LaIn (Imma) was studied in AM05, where its calculated band gap equals 0.0 eV.
amorphous B70N30 at 3.190 g/cm³ was studied in r2SCAN+rVV10 (remark: a learned potential made the glass; the glass is under strong stress), where its system pressure equals 26.4 GPa.
Within r2SCAN+rVV10, Y4GeTe2Se (P2/m) is found to have a stiffness matrix element C11 of 125 GPa, a stiffness matrix element C12 of 35.0 GPa, a stiffness matrix element C13 of 49.7 GPa, a stiffness matrix element C22 of 129 GPa, a stiffness matrix element C23 of 51.0 GPa and a stiffness matrix element C33 of 113 GPa.
Within r2SCAN+SOC, electrons in ordered Mg0.5Cd0.5SiAs2 (No. 82) is found to have a Seebeck coefficient at 300 K and a carrier concentration of 1e+18 cm⁻³ of -372 uV/K, a Seebeck coefficient at 300 K and a carrier concentration of 1e+19 cm⁻³ of -188 uV/K, a Seebeck coefficient at 300 K and a carrier concentration of 1e+20 cm⁻³ of -86 uV/K and a Seebeck coefficient at 300 K and a carrier concentration of 1e+21 cm⁻³ of -40 uV/K.
Within PBE+D3, Yb3K6P5S20 (No. 15) is found to have a spin moment of ytterbium of 0.60 Bohr magnetons.
the ordered TlTe0.5S1.5(1 1 0) surface (No. 62) was studied in r2SCAN (remark: perhaps lowered by a distortion), where its γ_surf equals 0.1 J/m^2.
Sc2Y5 (No. 15) was studied in r2SCAN, where its E_f equals 0.0 eV per atom.
Fe5NbZr2B2 (No. 127) was studied in r2SCAN, where its CIELAB lightness L* equals 81, its color coordinate a* equals -1, its CIELAB b* equals 0.00 and its C* equals 1.
In2BiSbS6 (Pmn21) was studied in HSE06, where its calculated band gap equals 2.1 eV.
Within r2SCAN, cubic GeSe is found to have a shortest Ge–Se bond length of 2.81 Å.
Within rigid-ion Morse (force field), Al2ZnO4 spinel (No. 227) (uniaxially strained by -1.5% along [110]) is found to have a lowest zone-center optical phonon frequency (negative if imaginary) of 191.2 cm^-1.
the Gd2GeB2O8(1 0 -1) surface (No. 14) was studied in r2SCAN, where its surface ionisation energy equals 7.1 eV.